Computed values

crystal; symmetry; system; functional; result
In4Al2NAs5; Pm; -; DFT-r2SCAN; lowest q = 0 optical phonon frequency ν_opt (minus sign if imaginary) 42.93 cm⁻¹
Zr5Si; R32; -; DFT-PBEsol; lowest q = 0 optical phonon frequency ν_opt (minus sign if imaginary) 80.02 cm⁻¹
RhSn2; Fm-3m; +2% biaxial strain in the (001) plane; DFT-HSE06; lowest q = 0 optical phonon frequency ν_opt (minus sign if imaginary) 129.4 cm⁻¹
LaLuScCu3; I4/mmm; -; DFT-PBEsol; lowest q = 0 optical phonon frequency ν_opt (minus sign if imaginary) 30.26 cm⁻¹
AgCuMgSiSe4; I-4; -; DFT-PBEsol; lowest q = 0 optical phonon frequency ν_opt (minus sign if imaginary) 40.75 cm⁻¹
AlGa3TiO8; Cm; at 10 GPa; DFT-PBEsol; "lowest q = 0 optical phonon frequency ν_opt (minus sign if imaginary) 64.31 cm⁻¹; average electronic part of the relative permittivity 4.284; static refractive index n(0) averaged over directions 2.070"
Rh2AuZn3; Cmmm; -; DFT-r2SCAN; lowest q = 0 optical phonon frequency ν_opt (minus sign if imaginary) 78.07 cm⁻¹
ordered In0.25Ga0.75P0.75As0.25; Amm2; +1% uniaxial strain along [001], other dimensions held; DFT-PBEsol; lowest q = 0 optical phonon frequency ν_opt (minus sign if imaginary) 57.19 cm⁻¹
ZrTeHBr; R3m; on the lattice of ZrTeHI; SevenNet-0+D3(BJ) (machine-learned potential); lowest q = 0 optical phonon frequency ν_opt (minus sign if imaginary) 61.65 cm⁻¹
Y2Mn2CoRuGe4; C222; -; DFT-r2SCAN; lowest q = 0 optical phonon frequency ν_opt (minus sign if imaginary) 62.33 cm⁻¹
Sr2Nb2S7; Cmc21; -; DFT-PBEsol; lowest q = 0 optical phonon frequency ν_opt (minus sign if imaginary) -111.0 cm⁻¹
AgSbS16F6; C2/c; at 1 GPa; rVV10; lowest q = 0 optical phonon frequency ν_opt (minus sign if imaginary) 25.40 cm⁻¹